Simulation summary

We ran HSE06 hybrid DFT on NaSCN in R3m and found that its net moment per formula unit is 0.00 μB.